Computed values

We ran PBEsol on rhombohedral FeNa2O6Ru (R-3, No. 148) and found that its cell volume (hexagonal axes, 30 atoms) is 303.5 Å³ and its volume per atom is 10.12 Å³.
We ran PET-MAD-S 1.6 (machine-learned potential) on monoclinic AsGe5Nb3 (C2, No. 5) and found that its unit cell volume is 292.1 Å³ and its number of atoms in the cell is 18.
We ran r²SCAN on orthorhombic Ni2SnY2 (Immm, No. 71) and found that its volume of the unit cell (Z = 2) is 198.4 Å³.
We ran HSE06 on monoclinic BaCaS4 (P2/c, No. 13) and found that its volume of the unit cell is 320.2 Å³ and its number of formula units Z is 2.
When CdHg2S2Se (R3m) is calculated with r²SCAN, the unit cell volume (hexagonal axes) is 487.4 Å³, the number of formula units Z is 3 and the volume per atom is 27.08 Å³.
We ran PBEsol on rhombohedral Re3S4SnTe4 (R3m, No. 160) and found that its volume of the unit cell (hexagonal axes) is 873.9 Å³ and its number of formula units Z is 3.
When triclinic CCo9F9Mg3NO39Si16 (P1, No. 1) is calculated with r2SCAN+U, the unit cell volume (78 atoms) is 1174 Å³.
We ran PBE on hexagonal AsKSn (P63mc, No. 186) and found that its volume of the unit cell is 196.0 Å³ and its number of atoms in the cell is 6.
We ran r²SCAN on rhombohedral Mg3O4Zn (R-3m, No. 166) and found that its unit cell volume (hexagonal axes) is 224.8 Å³ and its number of formula units Z is 3.
When orthorhombic ordered In0.5Al0.5Sb0.5As0.5 (Pmm2, No. 25) is calculated with optB88-vdW, the unit cell volume (4 atoms) is 120.1 Å³.
We ran HSE06 on monoclinic S8Sn2TaZr (C2/m, No. 12) and found that its cell volume is 567.8 Å³ and its number of atoms in the cell is 24.
When hexagonal SZr2 (P63/mmc, No. 194) is calculated with LAK, the unit cell volume (Z = 2) is 127.1 Å³.
When alpha-quartz silica (P3121, No. 152) is calculated with PET-OMat-S+D3(BJ) (machine-learned potential), the cell volume V (9 atoms) is 113.8 Å³ and the volume per atom is 12.65 Å³.
We ran r²SCAN on monoclinic Mg2PbSe4Zn (Pm, No. 6) and found that its volume of the conventional unit cell (8 atoms) is 218.8 Å³.
When Ag2GeTeS2 (Imm2) is calculated with r2SCAN+rVV10, the unit cell volume (Z = 2) is 297.8 Å³ and the volume per atom is 24.82 Å³.
When tetragonal AuCs2F6K (I4/mmm, No. 139) is calculated with r2SCAN+rVV10, the volume of the conventional unit cell (20 atoms) is 400.4 Å³.
When CaGeF6 (Fm-3m) is calculated with r²SCAN, the cell volume V (Z = 4) is 527.7 Å³.
When tetragonal Ga2NP (P-4m2, No. 115) is calculated with PBE, the cell volume is 63.88 Å³ and the number of atoms in the cell is 4.
When tetragonal CoCu2NPd (P4/mmm, No. 123) is calculated with r²SCAN (remark: doubtful: the run may have ended in a false, metastable or unconverged electronic or spin state), the volume of the conventional unit cell (Z = 1) is 56.42 Å³ and the volume per atom is 11.28 Å³.
When tetragonal ordered Pt3In0.5Al0.5 (P4/mmm, No. 123) is calculated with HSE12s, the unit cell volume (8 atoms) is 122.0 Å³.
When orthorhombic B3GaN2P2 (Pmm2, No. 25) is calculated with rVV10, the cell volume is 112.4 Å³, the number of atoms in the cell is 8 and the volume per atom is 14.06 Å³.
We ran vdW-DF3-opt2 on scheelite-type yttrium orthovanadate (I41/a, No. 88) and found that its cell volume is 283.6 Å³ and its number of formula units Z is 4.
We ran HISS on Zr4Co4ZnAg (C2/m) and found that its volume of the conventional unit cell is 321.2 Å³ and its number of atoms in the cell is 20.
We ran PBEsol on orthorhombic B2MoV (Amm2, No. 38) and found that its volume of the unit cell is 76.33 Å³ and its number of formula units Z is 2.
When zinc-blende manganese phosphide is calculated with r²SCAN, the unit-cell volume (8 atoms) is 166.6 Å³.
We ran r²SCAN on Li2LaAlO4 (I-42m) and found that its unit cell volume is 179.7 Å³ and its number of atoms in the cell is 16.
We ran PBEsol on In7P6As (R3m) and found that its cell volume V (hexagonal axes) is 1080 Å³ and its number of atoms in the cell is 42.
We ran CHGNet 0.3.0 (machine-learned potential) on orthorhombic tantalum digermanide (Fddd, No. 70) and found that its volume of the conventional unit cell (24 atoms) is 395.4 Å³ and its volume per atom is 16.48 Å³.
We ran r²SCAN on trigonal CuIrLi2Zn2 (P-3m1, No. 164) and found that its volume of the unit cell (6 atoms) is 78.42 Å³.
We ran SevenNet-l3i5+D3(BJ) (machine-learned potential) on wurtzite InSb (P63mc) and found that its cell volume V (Z = 2) is 140.4 Å³ and its volume per atom is 35.09 Å³.
We ran PBE on monoclinic As2Nb3P4Ta3 (Cm, No. 8) and found that its conventional cell volume (Z = 2) is 395.8 Å³.
We ran r²SCAN on trigonal In2Mg7 (P-31m, No. 162) and found that its unit cell volume is 204.6 Å³ and its number of formula units Z is 1.